At the r²SCAN level, tetragonal CdPt$_2$LiH (P4/mmm) shows a computed energy gap of 0.00 eV.

According to TPSSh, cubic HgCdBe$_6$Se$_8$ (F$\bar{4}$3m) (cell parameters taken from Be$_6$CdHgS$_8$) has a computed energy gap of 2.84 eV.

According to HSE06, SrTeF6 (C2/m) has a computed energy gap of 5.68 eV.

At the r²SCAN level, BaCaPa2O7 (I-4m2) shows a computed energy gap of 3.56 eV.

According to HSE06, tetragonal AgSrPoF (P4/nmm) has a computed energy gap of 1.28 eV.

At the HSE06 level, trigonal SnMgTe$_2$ (P3m1) shows a computed energy gap of 1.73 eV.

At the HISS level, monoclinic Bi$_4$SeTe$_5$ (C2/m) shows a computed energy gap of 0.28 eV.

At the r²SCAN level, trigonal Fe$_7$V$_2$ (P$\bar{3}$m1) shows a computed energy gap of 0.00 eV.